[r²SCAN] Al2PAs (P3m1), +1.2% biaxial strain in the (0001) plane: out-of-plane strain ε⊥ for the (0001) orientation = -0.524 %